Q: What does DFT (PBEsol) give for GaV4Si (No. 123)?
A: The bulk modulus K is 189 GPa.

Q: What does r2SCAN meta-GGA give for NbTaO2N2 (No. 12)?
A: The volume per atom is 13.5 Å³ per atom.

Q: What does r2SCAN+U give for Ni3CoF8 (C222)?
A: The cobalt electric field gradient (Vzz) is 8.92 ×10²¹ V/m², the Co-site field-gradient asymmetry parameter is 0.89, the absolute value of eQV_zz/h at the cobalt nucleus is 90.6 MHz and the highest pure quadrupole resonance frequency of cobalt is 17.7 MHz.

Task: estimate the r2SCAN meta-GGA result for HfNi2K2Se4 (No. 2).
Answer: density-of-states mass of conduction electrons 0.82 m₀, electron effective density of states (Nc) at 300 K 1.9e+19 cm⁻³, spacing of the two lowest conduction bands in the spin channel of the CBM 0.19 eV, hole effective mass 0.74 m₀, DOS effective mass m*_DOS (holes) 2.5 m₀ and hole effective density of states (Nv) at 300 K 1e+20 cm⁻³

Q: What does r2SCAN meta-GGA give for Vac(Si)^× in Rh2DySi2 (No. 139) (Si-rich)?
A: The formation energy before geometry optimization is 3.49 eV and the change in net magnetisation with 4f moments omitted is 0.0 μ_B.

Task: estimate the r2SCANh result for triberyllium diphosphide (No. 65).
Answer: volume per atom 13.2 Å³ per atom

Task: estimate the r2SCAN meta-GGA result for 193Ir Mössbauer spectroscopy of Ir7Mg4Sb6 (No. 229).
Answer: average isomer shift relative to Ir metal -1.28 mm/s

Q: What does r2SCAN+rVV10 give for SiTeCl (No. 12)?
A: The formation energy per atom is -0.64 eV per atom.

Q: What does HSE06 hybrid DFT give for CaEu2B2O6 (No. 12)?
A: The calculated direct band gap is 2.15 eV.

Task: estimate the r2SCAN meta-GGA result for Ba3In2Ga3 (P63/mmc).
Answer: imaginary part of the interband dielectric function at 0.5 eV 30, imaginary part of the interband dielectric function at 0.75 eV 19, imaginary part of the interband dielectric function at 1 eV 20, imaginary part of the interband dielectric function at 1.25 eV 28, imaginary part of the interband dielectric function at 1.5 eV 22 and imaginary part of the interband dielectric function at 2 eV 21

Q: What does r2SCAN meta-GGA give for Sc2Ti3Co2 (C2/m)?
A: The net spin moment is 0.00 μB per atom.

Task: estimate the r2SCAN meta-GGA result for InPt4La2Sb3 (No. 115).
Answer: crystallographic density Dx 11.2 g/cm3